First-principles data

According to PBEsol, Sn2GeN4 [Imma] has a polycrystalline longitudinal elastic wave velocity vl of 6.812 km s⁻¹, a shear sound speed (polycrystalline) of 3.874 km s⁻¹ and a Debye temperature ΘD from the average sound velocity of 557.9 K.
At the r2SCAN level, the gadolinium lutetium oxide GdLuO3 [#5] shows a formation energy of -3.8 eV atom⁻¹.